DFT results

Task: estimate the DFT (r2SCAN) result for the (110) surface of cubic La3Sn (space group Pm-3m) (half a layer of La termination above LaSn).
Answer: shift of the outer La atoms toward the vacuum, relative to the slab midplane -0.17 angstrom

Q: What does DFT (r2SCAN) give for the (010) surface of triclinic Eu2Co(SO4)2(TeO3)2 (space group P-1) (2 O termination above O)?
A: The shift of the outer O atoms toward the vacuum, relative to the slab midplane is -0.03 angstrom.

Q: What does DFT (r2SCAN) give for the (100) surface of monoclinic EuAl3(BO3)4 (space group C2) (O termination above half a layer of O, AlB, half a layer of O and O)?
A: The shift of the outer O atoms toward the vacuum, relative to the slab midplane is 0.06 angstrom.

Task: estimate the DFT (r2SCAN) result for the (110) surface of cubic FeTe2 (space group Pa-3) (half a layer of Te termination above FeTe and Te).
Answer: shift of the outer Te atoms toward the vacuum, relative to the slab midplane -0.08 angstrom

Task: estimate the DFT (r2SCAN) result for the (101) surface of YFe2B2 (space group I4/mmm) (ending in half a plane of Y over Fe).
Answer: shift of the outer Y atoms toward the vacuum, relative to the slab midplane -0.11 angstrom

Q: What does r²SCAN+U give for the (10-1) surface of monoclinic NiP4O11 (space group P2_1/c) (half a layer of O termination above half a layer of O, PO, P, PO, half a layer of O, 2 O, half a layer of O, 2 O, O, P, Ni, Ni, P, O, 2 O, 2 O, 2 O, 2 O, PO, P, PO, PO, P, PO, 2 O, 2 O, 2 O and 2 O)?
A: The shift of the outer O atoms toward the vacuum, relative to the slab midplane is 0.03 angstrom.

Q: What does DFT (r2SCAN) give for the (20-1) surface of monoclinic Zn3Mn3O8 (space group C2/m) (half a layer of Zn termination above Zn and O)?
A: The shift of the outer Zn atoms toward the vacuum, relative to the slab midplane is -0.13 angstrom.

Q: What does r²SCAN+rVV10 give for the (110) surface of orthorhombic Rb2CuBr2Cl2 (space group Cmce) (half a layer of Cl termination above half a layer of Br, half a layer of Rb, half a layer of Cu, half a layer of Rb, half a layer of Br, half a layer of Cl and Cl)?
A: The shift of the outer Cl atoms toward the vacuum, relative to the slab midplane is -0.07 angstrom.

Task: estimate the DFT (r2SCAN) result for the (10-10) surface of hexagonal Ga2S3 (space group P6_1) (Ga termination above Ga3S6).
Answer: shift of the outer Ga atoms toward the vacuum, relative to the slab midplane -0.56 angstrom

Q: What does DFT (r2SCAN) give for the (110) surface of tetragonal Cu2Te2O5Cl2 (space group P-4) (O termination above Cl)?
A: The shift of the outer O atoms toward the vacuum, relative to the slab midplane is -0.05 angstrom.

Task: estimate the DFT (r2SCAN) result for the (111) surface of rock-salt YS (space group Fm-3m) (half a layer of S termination above Y).
Answer: shift of the outer S atoms toward the vacuum, relative to the slab midplane -0.09 angstrom

Task: estimate the DFT (r2SCAN) result for the (112) surface of tetragonal Sr2Ir3CuGa4 (space group P-4m2) (IrGa termination above Sr2IrCuGa2).
Answer: shift of the outer Ir atoms toward the vacuum, relative to the slab midplane -0.15 angstrom and shift of the outer Ga atoms toward the vacuum, relative to the slab midplane -0.27 angstrom

Q: What does DFT (r2SCAN) give for the (101) surface of tetragonal Sm2BiO2 (space group I4/mmm) (half a layer of Bi termination above O)?
A: The shift of the outer Bi atoms toward the vacuum, relative to the slab midplane is -0.63 angstrom.

Q: What does DFT (r2SCAN) give for the (111) surface of full-Heusler Co2FeSi (half a layer of Fe termination above Co)?
A: The shift of the outer Fe atoms toward the vacuum, relative to the slab midplane is -0.14 angstrom.

Task: estimate the DFT (r2SCAN) result for the (01-12) surface of rhombohedral Ti4C3N (space group R-3m) (half a layer of CN termination above 2 Ti).
Answer: shift of the outer N atoms toward the vacuum, relative to the slab midplane -0.19 angstrom and shift of the outer C atoms toward the vacuum, relative to the slab midplane -0.08 angstrom

Task: estimate the DFT (r2SCAN) result for the (0001) surface of hexagonal WRu3 (space group P6_3/mmc) (WRu3 termination above WRu3).
Answer: shift of the outer W atoms toward the vacuum, relative to the slab midplane -0.15 angstrom and shift of the outer Ru atoms toward the vacuum, relative to the slab midplane -0.05 angstrom